According to DFT (r2SCAN), AgBa6PtRh2 in R3 has a unit cell volume (hexagonal axes) of 1176 Å³ and a number of atoms in the cell of 30. According to PET-OMat-S (machine-learned potential), GaAl2Sb3 in P3m1 has a unit cell volume of 181.0 Å³, a number of atoms in the cell of 6 and a volume per atom of 30.16 Å³. At the DFT-PBEsol level, AsB4PSb2 in Pmm2 shows a unit cell volume (Z = 1) of 121.0 Å³ and a volume per atom of 15.12 Å³. According to DFT (r2SCAN), La2Ag3ZnSn4 in P-4m2 has a unit cell volume of 243.5 Å³ and a number of atoms in the cell of 10. At the DFT (LDA) level, As2Ca2Sr in P-3m1 shows a cell volume V (5 atoms) of 143.4 Å³. According to DFT-PBE, CrSi2 in C2/c has a cell volume V of 428.8 Å³ and a number of atoms in the cell of 36. According to r2SCAN+U+rVV10, Ba2O13Ti6 in C2/m has a conventional cell volume of 533.8 Å³ and a number of formula units Z of 2. According to PET-OMat-S (machine-learned potential), IrPdRh in P-3m1 has a cell volume V of 87.51 Å³ and a number of formula units Z of 2. According to PET-OMat-S (machine-learned potential), Ti2HfCN2 in I4/mmm has a cell volume V (12 atoms) of 128.2 Å³ and a volume per atom of 10.69 Å³. At the PBE+D3(BJ) level, ZnPS3 in C2/m shows a volume of the conventional unit cell of 386.3 Å³, a number of formula units Z of 4 and a volume per atom of 19.31 Å³. According to DFT (r2SCAN), CeIr3 in R-3m has a unit cell volume (hexagonal axes, 36 atoms) of 642.3 Å³. At the EAM (force field) level, A15 Mo3Al in Pm-3n shows a unit cell volume of 131.8 Å³ and a number of formula units Z of 2. At the DFT (r2SCAN) level, LaMgNi2P2 in P-3m1 shows a unit cell volume (6 atoms) of 96.06 Å³. According to DFT-PBEsol, Cd2Mg2S3Te in R3m has a unit cell volume (hexagonal axes) of 624.7 Å³, a number of atoms in the cell of 24 and a volume per atom of 26.03 Å³. At the DFT-PBEsol level, copper sulfate in P-42c shows a conventional cell volume (Z = 2) of 158.1 Å³ and a volume per atom of 13.17 Å³. According to DFT-PBEsol, wurtzite indium nitride has a cell volume V of 61.99 Å³ and a number of atoms in the cell of 4. At the DFT (r2SCAN) level, Gd2O3 in Ia-3 shows a conventional cell volume of 1260 Å³ and a number of atoms in the cell of 80. At the r2SCAN+rVV10 level, Co2MnPd in P4mm shows a cell volume of 50.64 Å³ and a number of atoms in the cell of 4. According to hybrid DFT (HSE06), uranium diarsenide in P4/nmm has a cell volume of 132.1 Å³, a number of formula units Z of 2 and a volume per atom of 22.01 Å³. At the DFT (r2SCAN) level, Cu7Mn in Fm-3m shows a unit cell volume of 380.8 Å³, a number of atoms in the cell of 32 and a volume per atom of 11.90 Å³. At the DFT-PBEsol level, O2S3Sr2Y2 in C2/m shows a unit-cell volume of 392.0 Å³, a number of atoms in the cell of 18 and a volume per atom of 21.78 Å³. According to MACE-MPA-0 (machine-learned potential), AgAu2Pb in Cmc21 has a unit cell volume (16 atoms) of 349.0 Å³ and a volume per atom of 21.81 Å³. At the DFT (r2SCAN) level, Cr2Mn2NiSe6 in R-3 shows a cell volume V (hexagonal axes, 33 atoms) of 648.1 Å³. According to HSE06+D3, GeHgS4Zn in I-4 has a unit cell volume (14 atoms) of 298.8 Å³ and a volume per atom of 21.34 Å³. According to r2SCAN+rVV10, CaCd3Se4 in P-43m has a unit cell volume of 239.4 Å³ and a number of atoms in the cell of 8. According to r2SCAN+rVV10, C20H16Cl6N4O4 in P-1 has a cell volume V of 573.5 Å³, a number of atoms in the cell of 50 and a volume per atom of 11.47 Å³. At the DFT (r2SCAN) level, cobalt distannide in I4/mcm shows a cell volume V (Z = 4) of 217.8 Å³ and a volume per atom of 18.15 Å³. At the HSE06+D3 level, LiYI4 in P2/m shows a volume of the unit cell (Z = 1) of 230.0 Å³. According to SevenNet-l3i5 (machine-learned potential), Zr3VIn2C2 in P3m1 has a conventional cell volume (8 atoms) of 138.2 Å³. According to DFT-PBE, hexagonal close-packed osmium has a unit cell volume (2 atoms) of 28.43 Å³. At the DFT (r2SCAN) level, Al3Co2Ru in P4/mmm shows a volume of the conventional unit cell (6 atoms) of 72.04 Å³ and a volume per atom of 12.01 Å³. According to r2SCAN+U, Ge2MoO6 in Pbcn has a cell volume V of 355.3 Å³ and a number of atoms in the cell of 36.